KNdP4O12 [C2/c, No. 15] was studied in r2SCAN, where its electron effective mass equals 0.53 electron masses.